Formula & Symmetry & Theory & Result \\
\hline
sodium thallium technetium bromide NaTlTcBr$_6$ & P$\bar{3}$1c, #163 & r²SCAN+rVV10 & E$_{hull}$ 51 meV/atom; atomisation energy per atom 3.03 eV/atom; mass per unit volume 4.59 g/cm3; formation energy with SOC -0.892 eV/atom \\
Co$_2$Ni$_4$Pt$_3$ intermetallic & C2/m, #12 & r²SCAN & mass per unit volume 13.79 g/cm3; avg. NN distance r$_{NN}$ 2.476 Å; a-axis length 4.594 Å; b-axis lattice constant 7.905 Å; lattice constant c 6.222 Å; interaxial angle β in the conventional cell 90.58 ° \\